| crystal | space group | functional | calculated band-gap energy [eV] |
|---|---|---|---|
| Ge2ClF7 | R3m | r2SCAN+D4 | 5.2 |